Calculated properties

[r2SCAN+U] nickel tantalate (NiTa2O6) [Pbcn]: main component V_zz of the EFG tensor at Ni = -1.31 ×10²¹ V/m², quadrupole asymmetry parameter for nickel = 0.08, abs(C_Q) for Ni = 5.12 MHz, highest nuclear quadrupole resonance frequency of nickel = 2.56 MHz, main component V_zz of the EFG tensor at Ta = 16.0 ×10²¹ V/m², quadrupole asymmetry parameter for tantalum = 0.50
[r2SCAN meta-GGA] Ca3Ni2In7 [Cmmm]: main component V_zz of the EFG tensor at Ni = -1.84 ×10²¹ V/m², quadrupole asymmetry parameter for nickel = 0.01, abs(C_Q) for Ni = 7.20 MHz, highest nuclear quadrupole resonance frequency of nickel = 3.60 MHz
[r2SCAN meta-GGA] CaMgNi3B [P6/mmm]: main component V_zz of the EFG tensor at Mg = -2.29 ×10²¹ V/m², quadrupole asymmetry parameter for magnesium = 0.00, abs(C_Q) for Mg = 11.0 MHz, highest nuclear quadrupole resonance frequency of magnesium = 3.30 MHz, main component V_zz of the EFG tensor at Ni = 1.28 ×10²¹ V/m², quadrupole asymmetry parameter for nickel = 0.26
[r2SCAN meta-GGA] Ca2Fe2C3 [C2/m]: main component V_zz of the EFG tensor at Ca = 2.36 ×10²¹ V/m², quadrupole asymmetry parameter for calcium = 0.58, abs(C_Q) for Ca = 2.33 MHz, highest nuclear quadrupole resonance frequency of calcium = 0.482 MHz, main component V_zz of the EFG tensor at Fe = -3.36 ×10²¹ V/m², quadrupole asymmetry parameter for iron = 0.55
[r2SCAN meta-GGA] YTiO3F [C2/m]: main component V_zz of the EFG tensor at Y = 8.70 ×10²¹ V/m², quadrupole asymmetry parameter for yttrium = 0.50, main component V_zz of the EFG tensor at Ti = -1.58 ×10²¹ V/m², quadrupole asymmetry parameter for titanium = 0.21, abs(C_Q) for Ti = 9.42 MHz, highest nuclear quadrupole resonance frequency of titanium = 2.01 MHz
[r2SCAN meta-GGA] CaCo6Sb4 [P-6m2]: main component V_zz of the EFG tensor at Ca = -1.10 ×10²¹ V/m², quadrupole asymmetry parameter for calcium = 0.00, abs(C_Q) for Ca = 1.08 MHz, highest nuclear quadrupole resonance frequency of calcium = 0.232 MHz
[r2SCAN+U] Cs4LiPu3O12 [I4/m]: main component V_zz of the EFG tensor at Cs = 8.16 ×10²¹ V/m², quadrupole asymmetry parameter for cesium = 0.35, abs(C_Q) for Cs = 0.677 MHz, highest nuclear quadrupole resonance frequency of cesium = 0.143 MHz, main component V_zz of the EFG tensor at Li = -0.049 ×10²¹ V/m², quadrupole asymmetry parameter for lithium = 0.00
[r2SCAN meta-GGA] AgBiOTe [P4/nmm]: main component V_zz of the EFG tensor at Ag = -1.81 ×10²¹ V/m², quadrupole asymmetry parameter for silver = 0.00, main component V_zz of the EFG tensor at Bi = -7.69 ×10²¹ V/m², quadrupole asymmetry parameter for bismuth = 0.00, abs(C_Q) for Bi = 78.5 MHz, highest nuclear quadrupole resonance frequency of bismuth = 13.1 MHz
[r2SCAN+rVV10] Ba5Cu2S6 [Pbam]: main component V_zz of the EFG tensor at Cu = 11.7 ×10²¹ V/m², quadrupole asymmetry parameter for copper = 0.19, abs(C_Q) for Cu = 62.2 MHz, highest nuclear quadrupole resonance frequency of copper = 31.3 MHz
[r2SCAN meta-GGA] CeCo12B6 [R-3m]: main component V_zz of the EFG tensor at B = 0.66 ×10²¹ V/m², quadrupole asymmetry parameter for boron = 0.73, abs(C_Q) for B = 0.650 MHz, highest nuclear quadrupole resonance frequency of boron = 0.352 MHz
[r2SCAN meta-GGA] Y4InC2S [P-6m2]: main component V_zz of the EFG tensor at In = -35.2 ×10²¹ V/m², quadrupole asymmetry parameter for indium = 0.00, abs(C_Q) for In = 657 MHz, highest nuclear quadrupole resonance frequency of indium = 110 MHz, main component V_zz of the EFG tensor at C = 0.45 ×10²¹ V/m², quadrupole asymmetry parameter for carbon = 0.00
[r2SCAN meta-GGA] Sr2Ag [C2/m]: main component V_zz of the EFG tensor at Ag = -3.93 ×10²¹ V/m², quadrupole asymmetry parameter for silver = 0.27
[r2SCAN+rVV10] La6Si2BiTe3 [C2/m]: main component V_zz of the EFG tensor at Si = 0.40 ×10²¹ V/m², quadrupole asymmetry parameter for silicon = 0.40, main component V_zz of the EFG tensor at Bi = 5.71 ×10²¹ V/m², quadrupole asymmetry parameter for bismuth = 0.23, abs(C_Q) for Bi = 58.2 MHz, highest nuclear quadrupole resonance frequency of bismuth = 9.67 MHz
[r2SCAN meta-GGA] KCoOsP2 [I-4m2]: main component V_zz of the EFG tensor at P = -2.98 ×10²¹ V/m², quadrupole asymmetry parameter for phosphorus = 0.91
[r2SCAN+rVV10] GaSiSe3 [C2/m]: main component V_zz of the EFG tensor at Ga = -5.56 ×10²¹ V/m², quadrupole asymmetry parameter for gallium = 0.01, abs(C_Q) for Ga = 23.0 MHz, highest nuclear quadrupole resonance frequency of gallium = 11.5 MHz, main component V_zz of the EFG tensor at Si = -0.55 ×10²¹ V/m², quadrupole asymmetry parameter for silicon = 0.16
[r2SCAN meta-GGA] Ca4SnS5 [I4]: main component V_zz of the EFG tensor at Ca = -0.45 ×10²¹ V/m², quadrupole asymmetry parameter for calcium = 0.90, abs(C_Q) for Ca = 0.440 MHz, highest nuclear quadrupole resonance frequency of calcium = 0.086 MHz, main component V_zz of the EFG tensor at Sn = -9.76 ×10²¹ V/m², quadrupole asymmetry parameter for tin = 0.00